{"compound": "HfMoSn2S8 (hafnium molybdenum tin sulfide)", "space_group": "C2/m", "method": "MACE-MPA-0 (machine-learned potential)", "cell volume V [Å³]": 552.6, "number of atoms in the cell": 24}
{"compound": "Sr-Ga-Sn compound SrGaSn5", "space_group": "C2/m", "method": "r²SCAN", "unit-cell volume (28 atoms) [Å³]": 877.0}
{"compound": "CaNiO8S2", "space_group": "C2/m", "method": "r2SCAN+U", "cell volume V [Å³]": 290.9, "number of formula units Z": 2}
{"compound": "PRhS", "space_group": "Pmn21", "method": "r²SCAN", "volume of the unit cell [Å³]": 93.36, "number of formula units Z": 2, "volume per atom [Å³]": 15.56}
{"compound": "Zr-Ni-Sn compound Zr6Ni2Sn", "space_group": "Immm", "method": "r²SCAN", "cell volume V [Å³]": 731.2, "number of formula units Z": 4}
{"compound": "MoSi4Ti2V4W", "space_group": "Cm", "method": "PET-OMAD-S (machine-learned potential)", "cell volume V [Å³]": 329.7, "number of formula units Z": 2}
{"compound": "Pb4S2Se3Sn", "space_group": "Cm", "method": "GGA-PBEsol", "unit cell volume [Å³]": 538.5, "number of atoms in the cell": 20}
{"compound": "Au-In compound AuIn2", "space_group": "C2/c", "method": "r²SCAN", "cell volume (Z = 4) [Å³]": 266.4, "volume per atom [Å³]": 22.20}
{"compound": "cubic perovskite CsCdF3", "space_group": "Pm-3m", "method": "GGA-PBEsol", "unit cell volume [Å³]": 89.40, "number of formula units Z": 1, "volume per atom [Å³]": 17.88}
{"compound": "Sr2HfZrO6", "space_group": "Pmma", "method": "SevenNet-l3i5 (machine-learned potential)", "unit cell volume (20 atoms) [Å³]": 283.0, "volume per atom [Å³]": 14.15}
{"compound": "Ca3Ag(CO3)4", "space_group": "C2", "method": "r²SCAN", "volume of the unit cell (40 atoms) [Å³]": 504.8}
{"compound": "Hf3V2O8 (hafnium vanadium oxide)", "space_group": "P2/c", "method": "r²SCAN", "unit cell volume (Z = 2) [Å³]": 304.2}
{"compound": "Ba2Ni2Sn2N", "space_group": "C2/m", "method": "r²SCAN", "conventional cell volume (14 atoms) [Å³]": 342.6}
{"compound": "Pb3HfTi2O9", "space_group": "Pm", "method": "GGA-PBEsol", "unit cell volume [Å³]": 196.2, "number of atoms in the cell": 15, "volume per atom [Å³]": 13.08}
{"compound": "Fe-Pt-Al compound Fe3Pt12Al", "space_group": "P4/mmm", "method": "r²SCAN", "remark": "not the ground state", "conventional cell volume (16 atoms) [Å³]": 235.8, "volume per atom [Å³]": 14.74}
{"compound": "HfV2WO10 (hafnium vanadium tungsten oxide)", "space_group": "P4", "method": "GGA-PBEsol", "conventional cell volume (14 atoms) [Å³]": 187.7}